Simulation summary

LaSnSe (P4/nmm) by r2SCAN+SOC → volume of the unit cell 171.8 Å³, number of formula units Z 2
antiperovskite Sr3PbO (Pm-3m, #221) by WC → volume of the unit cell 134.5 Å³, number of formula units Z 1